Computed values

Compound  Space group  Functional  Result
La2ZnMnO6  R-3  r²SCAN+U  cell volume V (hexagonal axes, 30 atoms) 354.3 Å³; volume per atom 11.81 Å³
LaZnF5  C2/c  DFT-r2SCAN  unit cell volume 454.7 Å³; number of atoms in the cell 28; volume per atom 16.24 Å³
NaCu2S2  R-3m  r²SCAN+rVV10  volume of the unit cell (hexagonal axes) 516.9 Å³; number of formula units Z 6
ScPd2Cu  I4/mmm  optB88-vdW  volume of the unit cell 123.7 Å³; number of formula units Z 2; volume per atom 15.46 Å³
Sr2SbCl  R-3m  HSE12  volume of the conventional unit cell (hexagonal axes) 421.5 Å³; number of formula units Z 3; volume per atom 35.12 Å³
HfTa5Mo4  P4/mmm  MACE-MPA-0 (machine-learned potential)  volume of the conventional unit cell 175.0 Å³; number of atoms in the cell 10
RbTlCl2  Fd-3m  DFT-r2SCAN  volume of the unit cell 2223 Å³; number of atoms in the cell 64
ZnCN2  I-42d  DFT-r2SCAN  unit cell volume 418.6 Å³; number of formula units Z 8; volume per atom 13.08 Å³
HgCd4Te5  R3m  HSE06+D3  unit cell volume (hexagonal axes) 1005 Å³; number of formula units Z 3
K2GaO2F  P-3m1  DFT-PBEsol  conventional cell volume 80.49 Å³; number of atoms in the cell 6
GaAlTe2  R3m  r²SCAN+rVV10  volume of the unit cell (hexagonal axes) 369.2 Å³; number of formula units Z 3
In  Im-3m  DFT-PBEsol  unit-cell volume (2 atoms) 51.78 Å³
Zr6ZnN  P-1  DFT-r2SCAN  cell volume V 157.9 Å³; number of formula units Z 1
AcAl11SiO17N2  P6_3mc  DFT-r2SCAN  unit-cell volume 601.0 Å³; number of formula units Z 2
NiAgCu5  R3m  DFT-r2SCAN  cell volume V (hexagonal axes) 256.4 Å³; number of formula units Z 3
Cu2ZnHfS4  I-42m  optB88-vdW  conventional cell volume 324.9 Å³; number of atoms in the cell 16; volume per atom 20.31 Å³
HfNi2Ga  Fm-3m  DFT-PBEsol  cell volume (16 atoms) 215.4 Å³
Hg2SSe  Cm  DFT-PBEsol  unit cell volume (16 atoms) 435.9 Å³; volume per atom 27.24 Å³
CdSiP2  I-42d  DFT-HSE06  cell volume V (Z = 4) 339.2 Å³
CaTe  P63/mmc  PET-OMat-S (machine-learned potential)  conventional cell volume 132.8 Å³; number of atoms in the cell 4
Sc2ZnSb  Amm2  DFT-PBEsol  cell volume (Z = 2) 166.9 Å³
CeNi9Si2  I4_1/amd  DFT-r2SCAN  volume of the unit cell (Z = 4) 577.0 Å³
Ti5Cu4Al  P4/mmm  DFT-r2SCAN  unit-cell volume 144.8 Å³; number of atoms in the cell 10
Na2CuAu3  R-3m  DFT-r2SCAN  unit cell volume (hexagonal axes) 337.7 Å³; number of formula units Z 3
Hf2Co17  R-3m  DFT-r2SCAN  conventional cell volume (hexagonal axes) 681.1 Å³; number of atoms in the cell 57
Co2NiIn2  R3m  DFT-HSE06  unit cell volume (hexagonal axes) 232.5 Å³; number of formula units Z 3; volume per atom 15.50 Å³
Bi2S3  Pccn  SevenNet-0 (machine-learned potential)  volume of the unit cell 569.1 Å³; number of atoms in the cell 20
LaAgAuSn  F-43m  DFT-r2SCAN  unit-cell volume 375.7 Å³; number of atoms in the cell 16
BaLa7Mg5Nb3O24  P1  DFT-HSE06  unit cell volume 506.8 Å³; number of atoms in the cell 40; volume per atom 12.67 Å³
LiPd2AsO4  P4/nmm  DFT-PBE  unit-cell volume (16 atoms) 208.5 Å³; volume per atom 13.03 Å³
PbSiC2  I-42d  DFT-r2SCAN  cell volume V 219.8 Å³; number of formula units Z 4
AlNb2  P6_3/mmc  DFT-PBEsol  conventional cell volume (Z = 2) 100.8 Å³